Simulation summary

EAM (force field) predicts that tetragonal Pd3Au5 (I4/mmm) has a cell volume of 257.8 Å³ and a number of formula units Z of 2.
OFR2 predicts that Ti2AlN MAX phase has a cell volume (Z = 2) of 103.4 Å³ and a volume per atom of 12.92 Å³.
SevenNet-l3i5+D3(BJ) (machine-learned potential) gives tetragonal BiOCl a cell volume (6 atoms) of 111.4 Å³.
rVV10 gives triclinic C14H10N4O4 (P-1) a cell volume of 325.3 Å³, a number of atoms in the cell of 32 and a volume per atom of 10.16 Å³.
r2SCAN meta-GGA predicts that orthorhombic Ti5Ir6Cu (Immm) has a cell volume of 349.9 Å³ and a number of formula units Z of 2.
HISS gives NbPd (Pmma) a cell volume (Z = 2) of 63.68 Å³.
vdW-DF-cx gives tetragonal HfZr3Pd2 (P4mm) a cell volume of 116.0 Å³ and a number of atoms in the cell of 6.
MACE-MPA-0 (machine-learned potential) gives tetragonal CrNi6Al (P4/mmm) a cell volume of 89.43 Å³ and a number of atoms in the cell of 8.
DFT-LDA gives rhombohedral NaLi4 (R-3m) a cell volume (hexagonal axes) of 327.6 Å³ and a number of formula units Z of 3.
DFT-LDA predicts that cubic KVBr6 (F-43m) has a cell volume (Z = 4) of 949.4 Å³.
r²SCAN+U gives monoclinic Li4Ni3Fe4O11 (Cm) a cell volume of 390.3 Å³ and a number of formula units Z of 2.
PBEsol+D3 predicts that orthorhombic Zn4STe3 (Pmm2) has a cell volume of 204.2 Å³ and a number of atoms in the cell of 8.
DFT (PBEsol) predicts that orthorhombic Ta4NbGe (Amm2) has a cell volume of 205.5 Å³ and a number of atoms in the cell of 12.
r2SCAN meta-GGA gives orthorhombic Sc3ZnS (Cmcm) a cell volume of 400.7 Å³, a number of formula units Z of 4 and a volume per atom of 20.03 Å³.
PBE+U predicts that monoclinic Na3V3CrO8 (C2/m) has a cell volume of 344.4 Å³ and a number of atoms in the cell of 30.
HSEsol predicts that Na3Li(SO4)2·6H2O (R3c) has a cell volume (hexagonal axes, 192 atoms) of 1805 Å³.
SevenNet-0 (machine-learned potential) gives RbCdAsF6 (P312) a cell volume (9 atoms) of 176.6 Å³.
DFT (PBE) predicts that trigonal CdMnTe2 (P-3m1) (remark: not the ground state) has a cell volume (4 atoms) of 107.3 Å³.
r2SCAN meta-GGA gives monoclinic Ag4SeTe (Pc) a cell volume of 261.8 Å³, a number of formula units Z of 2 and a volume per atom of 21.82 Å³.
r2SCAN meta-GGA predicts that Mg6AlSn (P-6m2) has a cell volume (Z = 1) of 171.3 Å³.
r²SCAN+rVV10 gives tetragonal In3GaTe4 (I-42m) a cell volume of 498.2 Å³ and a number of formula units Z of 2.
DFT (PBEsol) gives rhombohedral GeWF6 (R-3) a cell volume (hexagonal axes, Z = 3) of 373.0 Å³.
SCAN predicts that hexagonal SiGe (P63/mmc) has a cell volume of 71.08 Å³ and a number of formula units Z of 2.
N12 gives rhombohedral KTlI2 (R-3m) a cell volume (hexagonal axes) of 535.0 Å³, a number of atoms in the cell of 12 and a volume per atom of 44.58 Å³.